Simulation summary

| Formula | Space group | Theory | Remark | Result |
|---|---|---|---|---|
| monoclinic ordered Ge₀.₄₃₇₅Si₀.₅₆₂₅ | Pm | r²SCAN + SOC | The undoped crystal's own electrons and holes change the coefficient by 10 μV/K or more up to 10¹⁸ per cm³ at 600 K and up to 10¹⁹ at 900 K, and the second set's often at heavier doping and lower temperature too. Those values hang on the gap, and on giving electrons and holes the same relaxation time. r2SCAN usually makes a gap too narrow. HSE06 gives these bands a gap of 0.95 eV | S (undoped, 300 K) -16 uV/K; S (undoped, 600 K) -3 uV/K; S (undoped, 900 K) 7 uV/K |
| Cu6MgOF11 | P1 | r2SCAN | - | mean atomic volume 12 Å3/atom |